DFT results

compound & symmetry & theory & result \\
\hline
CrTiSiC$_{3}$ & P3m1 & MACE-MPA-0 (machine-learned potential) & lowest optical phonon at the zone centre (negative if imaginary) 89.03 cm⁻¹ \\
příbramite (copper antimony diselenide) & - & r2SCAN meta-GGA & lowest optical phonon at the zone centre (negative if imaginary) 25.21 cm⁻¹ \\
L12 Ni3Co & Pm-3m & HISS & lowest optical phonon at the zone centre (negative if imaginary) 220.2 cm⁻¹ \\
RbLaTl2I6 & R3 & GGA-PBEsol & lowest optical phonon at the zone centre (negative if imaginary) 21.07 cm⁻¹; mean electronic relative permittivity 4.192; long-wavelength refractive index (mean over directions) 2.047 \\